Calculated properties

| Formula | Symmetry | Case | Theory | Result |
|---|---|---|---|---|
| BeCdSeTe | I212121 | - | DFT (r2SCAN) | lowest zone-center optical phonon frequency (negative if imaginary) 52.72 cm⁻¹; mean linear expansion coefficient α at 300 K 7.652 ppm/°C; heat-capacity-weighted average of the mode Grüneisen parameters at 300 K 0.854; C_P(T = 300 K) 90.64 J/(mol K); entropy S at T = 298.15 K 139.20 J/(mol K) |
| Cu3Mg4 | I4/mmm, no. 139 | - | DFT (r2SCAN) | convex hull distance ΔE_hull 68 meV atom⁻¹; crystal binding energy relative to isolated atoms 2.68 eV/atom; DOS at the Fermi level 0.28 per eV per atom; Sommerfeld constant without mass enhancement 4.62 mJ/(mol K²); density 4.12 g/cm^3 |
| FeMnSi2 | P21, no. 4 | - | PBEsol+DMFT | Sommerfeld coefficient γ 17.208 mJ/(mol K²) |
| BaPF7 | P-1, no. 2 | - | DFT (r2SCAN) | constant-volume heat capacity at 50 K 50.4 J/(mol K); constant-volume heat capacity at 100 K 84.6 J/(mol K); constant-volume heat capacity at 200 K 135.0 J/(mol K); constant-volume heat capacity at 298 K 167.4 J/(mol K); constant-volume heat capacity at 600 K 206.1 J/(mol K); constant-volume heat capacity at 1000 K 216.9 J/(mol K) |
| Pu2GdH8 | Immm, no. 71 | - | DFT (r2SCAN) | convex hull distance ΔE_hull 7 meV atom⁻¹; crystal binding energy relative to isolated atoms 3.28 eV/atom; DOS at the Fermi level 0.30 per eV per atom; Sommerfeld constant without mass enhancement 7.8 mJ/(mol K²); density 9.71 g/cm^3; ΔE_f with SOC -0.613 eV/atom |
| V7P4 | C2/m, no. 12 | - | DFT (r2SCAN) | convex hull distance ΔE_hull 0.0 meV atom⁻¹; crystal binding energy relative to isolated atoms 5.11 eV/atom; DOS at the Fermi level 0.72 per eV per atom; Sommerfeld constant without mass enhancement 18.6 mJ/(mol K²); density 5.74 g/cm^3 |
| AuPtTe4 | C2/m, no. 12 | - | r2SCAN+rVV10 | convex hull distance ΔE_hull 9 meV atom⁻¹; crystal binding energy relative to isolated atoms 3.57 eV/atom; DOS at the Fermi level 0.36 per eV per atom; Sommerfeld constant without mass enhancement 5.10 mJ/(mol K²); density 9.79 g/cm^3; ΔE_f with SOC -0.225 eV/atom |
| La6NiPt2 | P21/c | - | DFT (r2SCAN) | convex hull distance ΔE_hull 39 meV atom⁻¹; crystal binding energy relative to isolated atoms 5.05 eV/atom; DOS at the Fermi level 0.92 per eV per atom; Sommerfeld constant without mass enhancement 19.44 mJ/(mol K²); density 7.74 g/cm^3; ΔE_f with SOC -0.637 eV/atom |
| ZnCuLaP2 | P3m1, no. 156 | - | DFT (r2SCAN) | constant-volume heat capacity at 50 K 36.5 J/(mol K); constant-volume heat capacity at 100 K 75.5 J/(mol K); constant-volume heat capacity at 200 K 106.5 J/(mol K); constant-volume heat capacity at 298 K 116.0 J/(mol K); constant-volume heat capacity at 600 K 122.5 J/(mol K); constant-volume heat capacity at 1000 K 124.0 J/(mol K) |
| Al3Rh2Ca2 | C2/m, no. 12 | - | DFT (r2SCAN) | convex hull distance ΔE_hull 16 meV atom⁻¹; crystal binding energy relative to isolated atoms 4.44 eV/atom; DOS at the Fermi level 0.41 per eV per atom; Sommerfeld constant without mass enhancement 6.86 mJ/(mol K²); density 4.39 g/cm^3 |
| TiCaTeO6 | P-31c, no. 163 | - | DFT (r2SCAN) | phonon entropy at 50 K 9.0 J/(mol K); phonon entropy at 100 K 36.0 J/(mol K); phonon entropy at 200 K 99.9 J/(mol K); phonon entropy at 298 K 157.5 J/(mol K); phonon entropy at 600 K 288.9 J/(mol K); phonon entropy at 1000 K 396.9 J/(mol K) |
| ScIn2S4 | Imma | - | DFT (r2SCAN) | constant-volume heat capacity at 50 K 48.3 J/(mol K); constant-volume heat capacity at 100 K 104.3 J/(mol K); constant-volume heat capacity at 200 K 149.8 J/(mol K); constant-volume heat capacity at 298 K 162.4 J/(mol K); constant-volume heat capacity at 600 K 171.5 J/(mol K); constant-volume heat capacity at 1000 K 173.6 J/(mol K) |
| ordered Ba1.5Sr0.5NF | Cm, no. 8 | - | DFT (r2SCAN) | phonon entropy at 50 K 19.6 J/(mol K); phonon entropy at 100 K 55.6 J/(mol K); phonon entropy at 200 K 110.4 J/(mol K); phonon entropy at 298 K 146.8 J/(mol K); phonon entropy at 600 K 214.0 J/(mol K); phonon entropy at 1000 K 264.4 J/(mol K) |
| Sc2Au17 | R-3m | - | DFT (r2SCAN) | convex hull distance ΔE_hull 195 meV atom⁻¹; crystal binding energy relative to isolated atoms 3.60 eV/atom; DOS at the Fermi level 0.39 per eV per atom; Sommerfeld constant without mass enhancement 17.5 mJ/(mol K²); density 15.5 g/cm^3; ΔE_f with SOC -0.119 eV/atom |
| AuAg2BaBr8 | P-1, no. 2 | - | r2SCAN+rVV10 | convex hull distance ΔE_hull 58 meV atom⁻¹; crystal binding energy relative to isolated atoms 2.82 eV/atom; DOS at the Fermi level 0.29 per eV per atom; Sommerfeld constant without mass enhancement 8.2 mJ/(mol K²); density 5.33 g/cm^3; ΔE_f with SOC -0.804 eV/atom |
| TiW2Ta | Imm2, no. 44 | - | PBEsol+DMFT | Sommerfeld coefficient γ 8.676 mJ/(mol K²) |
| AlGa2Rh | Cmcm, no. 63 | - | DFT (r2SCAN) | convex hull distance ΔE_hull 69 meV atom⁻¹; crystal binding energy relative to isolated atoms 4.19 eV/atom; DOS at the Fermi level 0.28 per eV per atom; Sommerfeld constant without mass enhancement 2.60 mJ/(mol K²); density 7.40 g/cm^3 |
| NiZrSi3 | Cmmm, no. 65 | - | DFT (r2SCAN) | convex hull distance ΔE_hull 0.0 meV atom⁻¹; crystal binding energy relative to isolated atoms 5.50 eV/atom; DOS at the Fermi level 0.20 per eV per atom; Sommerfeld constant without mass enhancement 2.30 mJ/(mol K²); density 5.20 g/cm^3 |
| PtFeBiO6 | P-31c, no. 163 | - | r2SCAN+U | constant-volume heat capacity at 50 K 26.1 J/(mol K); constant-volume heat capacity at 100 K 70.2 J/(mol K); constant-volume heat capacity at 200 K 136.8 J/(mol K); constant-volume heat capacity at 298 K 173.7 J/(mol K); constant-volume heat capacity at 600 K 208.8 J/(mol K); constant-volume heat capacity at 1000 K 218.7 J/(mol K) |
| fergusonite NbTbO4 | - | - | r2SCAN, harmonic, at constant volume | r2SCAN harmonic phonon heat capacity at 298 K 113.4 J/(mol K) |
| PtNi3Sc4Sb4 | P-43m, no. 215 | - | PET-OMAD-S (machine-learned potential) | mean linear expansion coefficient α at 300 K 9.739 ppm/°C; heat-capacity-weighted average of the mode Grüneisen parameters at 300 K 1.552; C_P(T = 300 K) 284.6 J/(mol K); entropy S at T = 298.15 K 382.3 J/(mol K) |
| LaPtRhGe2 | P4/nmm | - | PBEsol+DMFT | Sommerfeld coefficient γ 5.490 mJ/(mol K²) |
| IrFeCaGe2 | I-4m2, no. 119 | - | DFT (r2SCAN) | convex hull distance ΔE_hull 36 meV atom⁻¹; crystal binding energy relative to isolated atoms 4.84 eV/atom; DOS at the Fermi level 0.36 per eV per atom; Sommerfeld constant without mass enhancement 4.30 mJ/(mol K²); density 8.23 g/cm^3; ΔE_f with SOC -0.503 eV/atom |
| MgSbAsO6 | P-31c, no. 163 | - | DFT (r2SCAN) | constant-volume heat capacity at 50 K 13.5 J/(mol K); constant-volume heat capacity at 100 K 47.7 J/(mol K); constant-volume heat capacity at 200 K 114.3 J/(mol K); constant-volume heat capacity at 298 K 155.7 J/(mol K); constant-volume heat capacity at 600 K 202.5 J/(mol K); constant-volume heat capacity at 1000 K 216.0 J/(mol K) |
| PrInO3 | Pnma | - | DFT (r2SCAN) | constant-volume heat capacity at 50 K 20.0 J/(mol K); constant-volume heat capacity at 100 K 48.5 J/(mol K); constant-volume heat capacity at 200 K 85.5 J/(mol K); constant-volume heat capacity at 298 K 103.0 J/(mol K); constant-volume heat capacity at 600 K 118.5 J/(mol K); constant-volume heat capacity at 1000 K 122.5 J/(mol K) |
| Mn8O13F3 | P1, no. 1 | - | r2SCAN+U | convex hull distance ΔE_hull 62 meV atom⁻¹; DOS at the Fermi level 0.04 per eV per atom; Sommerfeld constant without mass enhancement 2.4 mJ/(mol K²); density 4.96 g/cm^3 |
| WV3Se8 | Cm, no. 8 | - | r2SCAN+rVV10 | constant-volume heat capacity at 50 K 67 J/(mol K); constant-volume heat capacity at 100 K 169 J/(mol K); constant-volume heat capacity at 200 K 252 J/(mol K); constant-volume heat capacity at 298 K 276 J/(mol K); constant-volume heat capacity at 600 K 293 J/(mol K); constant-volume heat capacity at 1000 K 298 J/(mol K) |
| CaIrSn | Pnma | - | DFT (r2SCAN) | convex hull distance ΔE_hull 1 meV atom⁻¹; crystal binding energy relative to isolated atoms 4.80 eV/atom; DOS at the Fermi level 0.52 per eV per atom; Sommerfeld constant without mass enhancement 3.69 mJ/(mol K²); density 8.94 g/cm^3; ΔE_f with SOC -0.620 eV/atom |
| Ni6AsTe2 | I4mm, no. 107 | - | DFT (r2SCAN) | convex hull distance ΔE_hull 53 meV atom⁻¹; crystal binding energy relative to isolated atoms 4.05 eV/atom; DOS at the Fermi level 0.60 per eV per atom; Sommerfeld constant without mass enhancement 12.78 mJ/(mol K²); density 8.67 g/cm^3; ΔE_f with SOC -0.117 eV/atom |
| Mn2FeCoC4 | I-4 | -3.6% uniaxial strain along [001] | PBEsol+DMFT | Sommerfeld coefficient γ 25.776 mJ/(mol K²) |
| V5TaSe4 | Cmmm, no. 65 | - | PBEsol+DMFT | Sommerfeld coefficient γ 18.68 mJ/(mol K²) |
| V4La3SrO16 | P-4m2, no. 115 | - | DFT (r2SCAN) | constant-volume heat capacity at 50 K 94 J/(mol K); constant-volume heat capacity at 100 K 233 J/(mol K); constant-volume heat capacity at 200 K 384 J/(mol K); constant-volume heat capacity at 298 K 461 J/(mol K); constant-volume heat capacity at 600 K 552 J/(mol K); constant-volume heat capacity at 1000 K 581 J/(mol K) |